C6H22N2O6P2 (space group P2_1/c, No. 14) / r2SCAN with spin–orbit coupling / valence-band spin splitting Δ_v 0.00 meV / spin-splitting parameter α of the valence band 0.00 eV Å / conduction-band spin splitting Δ_c 0.00 meV / conduction-band spin-splitting constant α 0.00 eV Å
PtK2C2 (space group P-3m1, No. 164) / r2SCAN with spin–orbit coupling / valence-band spin splitting Δ_v 0.00 meV / spin-splitting parameter α of the valence band 0.00 eV Å / conduction-band spin splitting Δ_c 0.00 meV / conduction-band spin-splitting constant α 0.00 eV Å
WSr2O5 (space group C2/c, No. 15) / r2SCAN with spin–orbit coupling / valence-band spin splitting Δ_v 0.00 meV / spin-splitting parameter α of the valence band 0.00 eV Å / conduction-band spin splitting Δ_c 0.00 meV / conduction-band spin-splitting constant α 0.00 eV Å
C15H19NO3S (space group P-1, No. 2) / r2SCAN with spin–orbit coupling / valence-band spin splitting Δ_v 0.00 meV / spin-splitting parameter α of the valence band 0.00 eV Å / conduction-band spin splitting Δ_c 0.00 meV / conduction-band spin-splitting constant α 0.00 eV Å
AgYSe2 (space group P-42_1m, No. 113) / r2SCAN with spin–orbit coupling / valence-band spin splitting Δ_v 0.00 meV / spin-splitting parameter α of the valence band 0.09 eV Å / conduction-band spin splitting Δ_c 0.00 meV
CuRhSe2 (space group R-3m) / r2SCAN with spin–orbit coupling / valence-band spin splitting Δ_v 0.00 meV / spin-splitting parameter α of the valence band 0.00 eV Å / conduction-band spin splitting Δ_c 0.00 meV / conduction-band spin-splitting constant α 0.00 eV Å
C11H18BNO5 (space group P21) / r2SCAN with spin–orbit coupling / valence-band spin splitting Δ_v 0.00 meV / conduction-band spin splitting Δ_c 0.00 meV
CuPtGaO4 (space group Imma) / r2SCAN with spin–orbit coupling / valence-band spin splitting Δ_v 0.00 meV / spin-splitting parameter α of the valence band 0.00 eV Å / conduction-band spin splitting Δ_c 0.00 meV / conduction-band spin-splitting constant α 0.00 eV Å